Calculated properties

1. Dy2CdTe4 in Fd-3m: r2SCAN+rVV10 (remark: 4f levels left out) E above hull 22 meV per atom, crystallographic density Dx 6.44 g cm⁻³, formation energy with SOC -1.306 eV atom⁻¹
2. Y5Sc4Al4 in C2/m: r2SCAN meta-GGA logarithmic volume derivative of the magnetic moment 1.35, bulk modulus B 58.3 GPa
3. YNiSn3 in I4mm: r2SCAN meta-GGA formation energy -0.3 eV atom⁻¹
4. Sr2TiSnO6 in C2/m: r2SCAN meta-GGA crystallographic density Dx 5.78 g cm⁻³
5. LaYGaSi in Amm2: r2SCAN meta-GGA average interband contribution to Im(ε) in the 800–2500 nm range 18
6. LaPtAu in C2/m: r2SCAN meta-GGA ε′(633 nm) 4.5, ε″(633 nm) 13
7. Th3Pd2Si4 in C2/m: r2SCAN meta-GGA crystallographic density Dx 8.95 g cm⁻³, energy relative to competing phases -22 meV per atom, cohesive energy Ec 5.93 eV atom⁻¹, electronic density of states at the Fermi level N(EF) 0.40 per eV per atom
8. trizinc diantimonide in C2/m, electrons as charge carriers: HSE06 + SOC (PF/τ)_max (600 K, abs(S) ≥ 100 μV/K) 6.6 ×10¹⁰ W/(m K² s)
9. Zn4S2SeTe in R3m: HSE06 hybrid DFT theoretical E_gap 0.0 eV
10. Mg4Se3S in Pmn21, Er on Mg's site, site 4b at 0.24 0.67 0.0: r2SCAN+rVV10 with HSE06 band edges (remark: further charges may be stable; 4f levels left out) (+/0) thermodynamic transition level above the valence band edge 3.45 eV, (+/0) thermodynamic transition level below the conduction band edge 0.41 eV
11. Sr2BiSe4 in Pbam: r2SCAN+rVV10 worst-axis ρ0λ 53.1 ×10⁻¹⁶ Ω m²
12. Sc3Rh in Pnma, (010) surface plane, 12.6 Å thick: HSE06 hybrid DFT workfunction 3.0 eV
13. thortveitite-type cadmium pyrovanadate: PET-OMAD-S (machine-learned potential) bulk modulus B 91 GPa
14. barium metatantalate in P-31m: HSE06+BSE Eb (lowest direct exciton) 1.143 eV, lowest optically allowed excitonic transition energy 4.889 eV, RI at 589 nm (incl. excitons) 2.089
15. boron carbide in Cm, Mo_B: r2SCAN, against HSE06's band edges donor depth below Ec 1.94 eV, acceptor transition level relative to the valence band maximum 2.18 eV, distance of the deepest charge transition level from the closer band edge 1.86 eV
16. La2CuSi in Amm2: r2SCAN meta-GGA worst-axis ρ0λ 34.5 ×10⁻¹⁶ Ω m², transport spin polarisation 29 %
17. Ca2IrZn6 in P-3m1, (0001) surface plane, 11.9 Å thick: DFT-LDA (remark: doubtful: it includes the strain energy of another functional's geometry) surface energy 1.5 J/m2
18. Au2CuSi in Imm2: r2SCAN meta-GGA principal EFG component Vzz at the Cu site -2.04 ×10²¹ V/m², magnitude of e²qQ/h at the Cu site 10.8 MHz, highest nuclear quadrupole resonance frequency of copper 5.42 MHz, principal EFG component Vzz at the Si site -4.26 ×10²¹ V/m², electric field gradient asymmetry η at the silicon nucleus 0.90
19. Bi4Cu4S9 in Pnma, Se on S's site, site 4c at 0.03 0.25 0.88, in the growth that favours it most: r2SCAN with HSE06 band edges defect formation enthalpy with the Fermi energy at midgap 0.07 eV
20. zincblende zinc telluride, Si interstitial migration, q = +2: r2SCAN meta-GGA (remark: this method missed its lab check) 3D migration barrier 1.17 eV
21. MoTc2Si in P4/mmm, spin-orbit: if heavy: r2SCAN with the coupling to phonons electronic heat capacity coefficient calculated with r2SCAN, after any correction for spin-orbit interaction 9.93 mJ/(mol K²)
22. AlIn3P3As in Pm: r2SCAN meta-GGA crystallographic density Dx 4.496 g cm⁻³, nearest-neighbor distance averaged over all atoms 2.475 angstrom, a-axis length 6.767 angstrom, b 4.113 angstrom, lattice parameter c 7.156 angstrom, interaxial angle β in the conventional cell 90.22 °
23. Mg4SnGe in R-3m: HSE06 + SOC relaxation-time-normalized electrical conductivity of the undoped crystal at 300 K 0.13 ×10¹⁸ per Ω m s, relaxation-time-normalized electrical conductivity of the undoped crystal at 600 K 1.3 ×10¹⁸ per Ω m s, relaxation-time-normalized electrical conductivity of the undoped crystal at 900 K 4.1 ×10¹⁸ per Ω m s
24. V2W3Cr2 in R-3m: r2SCAN meta-GGA μ0M 0.001 T, spin polarization at the Fermi level -8 %